Calculated properties

crystal	space group	system	method	work function [eV]
LiRhAl2	Fm-3m	(111) surface	r2SCAN+rVV10	3.4
Ca2Pd2In	C2/c, no. 15	(110) face, a half layer of Ca termination above Pd	r2SCAN	2.6